Calculations on CsNpPuCl6 (C2/c) with HSE yield a calculated band gap of 1.39 eV. Calculations on LaAl4ScO9 (Cm) with BEEF-vdW yield a calculated band gap of 2.33 eV. Calculations on TaNi3 (R-3m) with HISS yield a calculated band gap of 0.00 eV. With WC, we obtain for Na2PbSnCl6 (R3) a calculated band gap of 3.28 eV. Calculations on cubic KTO (on the r2SCAN structure) with r²SCANh yield a calculated band gap of 3.41 eV. As measured, it has a band gap of 3.6 eV (perovskite). With HSE, we obtain for a random alloy of Ca0.5Sr0.5MoO4 (I41/a) a calculated band gap of 5.06 eV. With HSE, we obtain for CoIr5 (P4/mmm) a calculated band gap of 0.00 eV. With HSE, we obtain for wurtzite-kesterite copper zinc silicon sulfide (-1.5% biaxial strain in the (001) plane) a calculated band gap of 3.18 eV. Experimentally, unstrained Cu2ZnSiS4 (α) has a band gap of 3.0 eV (approximate value). With M08-HX, we obtain for PtS (platinum monosulfide) (P42/mmc) (-2.4% biaxial strain in the (110) plane) a calculated band gap of 4.30 eV. Measurements on PtS (tetragonal, B17, P42/mmc) find a band gap of 0.64 eV (polycrystal, thermal gap, p-type). With SCAN+rVV10, we obtain for GeSi12C (R3m) (+1.5% biaxial strain in the (0001) plane) a calculated band gap of 0.00 eV. Calculations on MgCN2 (magnesium cyanamide) (R-3m) with r²SCANh yield a calculated band gap of 5.07 eV. With rMGGAC, we obtain for LiAs3 (C2/m) a calculated band gap of 0.00 eV. With HSE, we obtain for Bi2TeO6 (Cmce) (at 9 GPa) a calculated band gap of 3.02 eV. With revTPSS, we obtain for KBiHf2O6 (R3) a calculated band gap of 3.63 eV. With LDA, we obtain for B20 chromium monogermanide (P213) (+1.5% uniaxial strain along [111], other dimensions held) a calculated band gap of 0.00 eV. With optPBE-vdW, we obtain for BiSb7O12 (P1) a calculated band gap of 2.28 eV. Calculations on CaRu2Sb2 (I4/mmm) (on the lattice of LaRu2Sb2) with HSEsol yield a calculated band gap of 0.00 eV. With HSE, we obtain for SrCO3 (strontium carbonate) (Imm2) (remark: doubtful: two programs disagree under PBEsol) a calculated band gap of 6.31 eV. Calculations on CuZrF6 (copper(II) hexafluorozirconate) (P-31c) with r²SCAN yield a calculated band gap of 0.00 eV. Calculations on AsO2 (arsenic dioxide) (P21) with HSE yield a calculated band gap of 5.20 eV. Calculations on Zn2In3 (P4/mbm) with HSE yield a calculated band gap of 0.00 eV. Calculations on La2TaNbN5 (Cmc21) with HSE yield a calculated band gap of 0.00 eV. With HSE, we obtain for Sr2Mn2OSe2F2 (I4/mmm) a calculated band gap of 2.74 eV. Calculations on a film with its surfaces parallel to the (100) planes of K2CdSiTe4 (about 13 Å thick (on the ordered crystal's own axes), with Se for the outermost Te) with LDA yield a calculated band gap of 1.51 eV.